Computed values

According to r²SCAN, HoZn3 (Pnma) has an electrical resistivity along the a axis at 300 K of 34 μΩ-cm, an electrical resistivity along the b axis at 300 K of 28 μΩ-cm and a ρc(300 K) of 50 μΩ-cm.
At the HSE06 level, TiGeSe3 (Pnma) shows a theoretical minimum direct band gap of 0.63 eV, a theoretical band gap with SOC of 0.56 eV and a theoretical smallest direct gap including spin–orbit coupling (SOC) of 0.59 eV.
According to r²SCAN+rVV10, Y5CuTe4 (I4/m) has a ρλ along the worst axis of 60.3 ×10⁻¹⁶ Ω m².
At the MS0 level, Mn2FeCoAl8 (#139) (remark: doubtful) shows a cell volume per atom of 13.0 Å³/atom.
At the r²SCAN level, Co7Pt3 (C2/m) shows a ⟨q_Bader⟩(Co) of 0.36 e and a ⟨q_Bader⟩(Pt) of -0.84 e.
At the r²SCAN level, CaVB4 (#191) shows an ε1 at 633 nm of 1.7 and an imaginary part of the dielectric function at 633 nm of 13.
According to r²SCAN, ZrPt9Sb2 (P4/mmm) has an interband ε2 at 3 eV of 20 and an interband ε2 at 5 eV of 10.
At the r²SCAN+rVV10 level, amorphous 82.9SiO2–11.5B2O3–4.3Na2O–1.3Al2O3 (mol%) (remark: a learned potential made the glass) shows a longitudinal sound velocity vl of 5.13 km/s and a shear wave speed of 3.06 km/s.
At the r²SCAN+D3(BJ) level, SrCaSc4O8 (F-43m) shows an enthalpy of formation of -3.68 eV atom⁻¹.
According to r²SCAN with HSE06 band edges, a vanadium-on-magnesium substitution in Ca4MgSi2N6 (#70) has a transition level ε(2+/+) measured from the VBM of 1.10 eV, a transition level ε(2+/+) measured down from the CBM of 2.54 eV, a transition level ε(+/0) measured from the VBM of 1.91 eV, a transition level ε(+/0) measured down from the CBM of 1.73 eV, a transition level ε(0/-) measured from the VBM of 2.89 eV and a transition level ε(0/-) measured down from the CBM of 0.75 eV.
At the r²SCAN level, a fluorine-on-oxygen substitution complexed with an antimony-on-germanium substitution in rutile GeO2 shows a minimum computed energy of the pair at 3.35 Å relative to the pair at its shortest separation (total charge +2) of -0.45 eV, a minimum computed energy of the pair at 3.45 Å relative to the pair at its shortest separation (total charge +2) of -0.53 eV, a minimum computed energy of the pair at 3.93 Å relative to the pair at its shortest separation (total charge +2) of -0.51 eV, a minimum computed energy of the pair at 4.33 Å relative to the pair at its shortest separation (total charge +2) of -0.42 eV and a minimum computed energy of the pair at 4.41 Å relative to the pair at its shortest separation (total charge +2) of -0.55 eV.
At the PBEsol level, Zr3Si (P42/n) shows a rigidity modulus of 57 GPa and a Young's modulus of 148 GPa.